Computed values

Task: estimate the r2SCAN result for Zr5TiRh6 (No. 12).
Answer: elastic constant C46 2.6 GPa

Q: What does r2SCAN+U give for Ba2CaCr2O6 (I4/mmm)?
A: The per-axis rms displacement of Ba atoms from equilibrium at 0 K is 0.034 Å, the per-axis rms displacement of Ca atoms from equilibrium at 0 K is 0.047 Å, the per-axis rms displacement of Cr atoms from equilibrium at 0 K is 0.037 Å and the per-axis rms displacement of O atoms from equilibrium at 0 K is 0.058 Å.

Q: What does r2SCAN give for MnCr2PbSe6 (No. 146)?
A: The cell volume per atom is 22.5 Å3/atom.

Q: What does r2SCAN with HSE06 band edges give for a Be vacancy (VBe) in Ag2BeSnS4 (No. 82)?
A: The unpaired-electron count n_unp at a net charge of 0 is 0.00, the unpaired-electron count n_unp at a net charge of -1 is 1 and the unpaired-electron count n_unp at a net charge of -2 is 0.00.

Q: What does r2SCAN+U+rVV10 give for TlMn3I8 (R-3m)?
A: The local magnetic moment on Tl is -0.07 Bohr magnetons and the local magnetic moment on Mn is 4.63 Bohr magnetons.

Q: What does PBEsol give for colquiriite-type LiSrAlF6?
A: The elastic modulus C33 is 101 GPa, the elastic modulus C44 is 43.8 GPa and the elastic modulus C66 is 31.1 GPa.

Q: What does r2SCAN give for Sr2CuNiN2 (No. 47)?
A: The absolute value of the nuclear quadrupole coupling constant of copper is 47.4 MHz, the frequency of the uppermost Cu NQR line is 23.7 MHz, the EFG tensor eigenvalue V_zz for Ni is -1.69 ×10²¹ V/m², the η_Q(Ni) is 0.14, the absolute value of the nuclear quadrupole coupling constant of nickel is 6.62 MHz and the frequency of the uppermost Ni NQR line is 3.32 MHz.

Q: What does r2SCAN give for a (001) slab of La3GaOS5 (No. 62) (outermost layer GaS, subsurface S and La, from the bulk band edges)?
A: The E_vac − E_VBM is 6.68 eV.

Task: estimate the r2SCAN+rVV10 result for P21/m MoTe2(001) on P63/mmc Al5C3N(0001) (remark: this method failed a lab check: work of separation).
Answer: interface separation energy 0.377 J/m2

Task: estimate the HSE06 with spin–orbit coupling result for Li2BaMg2Ge2 (R-3m).
Answer: S_undoped(300 K) with DOS scattering -13 μV/K, S_undoped(600 K) with DOS scattering -14 μV/K and S_undoped(900 K) with DOS scattering -14 μV/K

Task: estimate the r2SCAN+rVV10 result for TlErTe2 (No. 166).
Answer: bulk elastic modulus 37 GPa

Task: estimate the r2SCAN result for SrInSi (No. 12).
Answer: optical reflectivity R at 450 nm 41 %, optical reflectivity R at 550 nm 43 %, optical reflectivity R at 633 nm 47 % and optical reflectivity R at 650 nm 49 %

Q: What does LDA give for WReTeSe3 (No. 31)?
A: The electronic DOS in a window of about ±0.4 eV centered on the Fermi energy is 0.409 states/eV per atom.

Q: What does r2SCAN give for recoil-free γ-ray resonance absorption by antimony-121 in RbSb(PO4)2 (No. 147)?
A: The chemical isomer shift of antimony with respect to InSb is 9.40 mm/s, the eQV_zz(Sb) is 0.37 mm/s, the EFG tensor eigenvalue V_zz for Sb is -0.83 ×10²¹ V/m² and the η_Q(Sb) is 0.00.

Q: What does r2SCAN give for La2Pt4InSn (No. 164)?
A: The enthalpy of formation is -1.01 eV/atom.

Q: What does r2SCAN give for Sc3Ga4Al2 (C2/m)?
A: The wavelength of the reflectance dip is 510 nm and the reflectance at the dip is 51 %.